Computed values

According to r2SCAN+rVV10 with HSE06 band edges, hexagonal CdSe(10-10)/BaS3(100) has a valence offset (film less substrate) of 0.08 eV and a conduction offset (film less substrate) of -0.92 eV.
At the r2SCAN level, AuSc2Si [Amm2] shows a unscreened plasma energy of free electrons of 2.94 eV, a least unscreened plasma energy over polarisations of 2.03 eV, a lowest plasmon of 13.98 eV, a sunlight absorbed by an opaque piece of 46 %, a daylight through a 10 nm film of 26 % and a width of hyperbolic range of 0.00 eV.
At the PBEsol level, a neutral vacancy on the nickel sublattice in AuNiPt4 [P4/mmm] (periodic cell with 24 atoms) shows a density of states within about 0.4 eV of the Fermi level of 1.221 states/eV per atom, a spin polarisation near the Fermi level of -1.65 %, a net spin moment of the cell of 0.724 μB and a largest spin moment on one atom of 0.191 μB.
At the r2SCAN level, La2WCrC3 [Cm] shows a shear modulus of 71.7 GPa, a Young's modulus of 178 GPa, a Poisson ratio of 0.24, a density of 8.15 g/cm³, a hydrostatic bulk modulus of 115 GPa and a universal anisotropy index of 0.46.
According to r2SCAN, Ni4Ge3Si [Pm] has a bulk modulus of 156 GPa.
At the r2SCAN+rVV10 shifted to the HSE06 gap level, SnCa2SrSe4 [P2/m] shows a theoretical onset above band gap of 0.19 eV, an onset of direct absorption at 10 per μm of 3.11 eV, a direct absorption at 589 nm of 0.00 per μm and an efficiency of an ideal solar cell 0.5 μm thick by direct absorption of 11.5 %.
At the HSE06 with spin–orbit coupling level, p-type carriers in Mg6SeS5 [C2/m] shows a Seebeck coefficient at 300 K (doping 1e+18 per cm³) of 593 μV/K, a Seebeck coefficient at 300 K (doping 1e+19 per cm³) of 398 μV/K, a Seebeck coefficient at 300 K (doping 1e+20 per cm³) of 217 μV/K and a Seebeck coefficient at 300 K (doping 1e+21 per cm³) of 87 μV/K.
According to HSE06, CaB4O7 [P21/c] has a theoretical least direct gap of 7.49 eV.
According to r2SCAN+rVV10, amorphous 51.5Al2O3·48.5SiO2 (remark: a learned potential made the glass) has a density of 2.85 g/cm³.
According to LDA, In3AlN2As2 [Pm] (on the lattice of Ga3AlN2As2) has a density of states within about 0.2 eV of the Fermi level of 0.180 states/eV per atom.
At the r2SCAN level, the (0001) surface of Pd3In [P63/mmc] (9.1 Å film) shows a mean distance to the nearest neighbour of 2.786 Å, a distance between the film's outermost nuclei of 6.872 Å and a shortest distance between two atoms of 2.779 Å.
According to r2SCAN, Pd3AgF9 [C2/c] has a log moment slope with log volume of 0.03 and a hydrostatic bulk modulus of 21.9 GPa.
At the r2SCAN+rVV10 level, amorphous As27Ge19Te40Se14 (remark: a learned potential made the glass) shows a harmonic heat capacity (500 K) of 0.255 J/(g K) and a harmonic heat capacity (600 K) of 0.257 J/(g K).
According to r2SCAN, RuPdBaO6 [P312] has a states at the Fermi level of 0.31 per eV per atom.
According to N12-SX, NaRbTeSe [P3m1] has a volume of 38.0 Å³ per atom.
According to r2SCAN+U, WLiF6 [P-1] has a hole mass (at 24° from [1−11]) of 9.7 m_e, a hole mass (at 13° from [10−1]) of 14 m_e and a hole mass (at 12° from [011]) of 35 m_e.
At the r2SCAN+U+rVV10 level, RbCo2RhCl8 [R-3] shows a net magnetic moment of 0.50 μB per atom.
At the r2SCAN level, Sn4CuRh3La2 [P-4m2] shows an absorption of a small sphere in water (400 to 700 nm) of 24 μm²/μm³ and an absorption of a small sphere in water (700 to 1350 nm) of 7.5 μm²/μm³.
According to r2SCAN with HSE06's shift, amorphous As38Sb23Te39 (remark: a learned potential made the glass; this method failed a lab check: Tauc gap, between like materials) has a theoretical Tauc gap of 0.650 eV.
At the r2SCAN level, BeZn2O3 [Imm2] (remark: signs depend on the cell's orientation) shows an electrons' part of the Pockels coefficient (r51) of -1.48 pm/V, an electrons' part of the Pockels coefficient (r13) of -1.51 pm/V, an electrons' part of the Pockels coefficient (r23) of 0.54 pm/V, an electrons' part of the Pockels coefficient (r42) of 0.54 pm/V and an electrons' part of the Pockels coefficient (r33) of -0.81 pm/V.
According to optB86b-vdW, a zinc substitutional on platinum in Al3Pt2 [P-3m1] (1 of 18 replaced) has a density of states within about 0.4 eV of the Fermi level of 0.180 states/eV per atom.
At the LDA level, the (11-20) surface of ZnBi2O6 [P-31m] (10.9 Å film) shows a surface ionization energy of 7.99 eV.
According to r2SCAN, SnAu2Cu2 [P4/mbm] has a theoretical band gap with spin-orbit coupling of 0.00 eV.
According to r2SCAN, potassium gadolinium molybdate [P-1] has a nearest neighbours (Mo–O) of 1.72 Å, a nearest neighbours (Gd–O) of 2.31 Å and a nearest neighbours (K–O) of 2.64 Å.
At the r2SCAN+rVV10 level, IrAsTe4 [P2/m] shows a formation energy of -0.16 eV per atom.
According to HSE06, MgSnSe2 [P63mc] (+0.8% strain applied along the [1-100] axis) has a theoretical smallest direct gap of 2.057 eV.
At the r2SCAN+U level, MoAlO3 [P21/m] (absolute temperature 600 K) shows a median speed (heat carriers along the best direction) of 3.0 km/s and a median lifetime (heat carriers along the best direction) of 7.0 ps.
According to r2SCAN, Ir4Ca3Ge4 [Immm] has a mean Bader basin volume (Ca) of 13.3 Å³, a mean Bader basin volume (Ir) of 25.1 Å³ and a mean Bader basin volume (Ge) of 18.7 Å³.
According to r2SCAN, Pd2LaLi6 [P4/mmm] has an electrons outside the atoms per formula unit of 2.36.
At the r2SCAN level, a (001) slab of Ru2Sr2Ge2N [C2/m] (Sr-terminated, with Ge beneath) shows a work function of 2.44 eV.
At the r2SCAN+rVV10 level, Pt2Te3 [R-3m] shows a shear modulus of 36.1 GPa, a Young's modulus of 90.8 GPa, a Poisson ratio of 0.26, a density of 10.7 g/cm³, a hydrostatic bulk modulus of 52.0 GPa and a universal anisotropy index of 2.3.
At the HISS level, a copper substitutional on calcium in Ti2CaO4 [Cmcm] (1 of 6 replaced) shows a density of states within about 0.4 eV of the Fermi level of 0.117 states/eV per atom.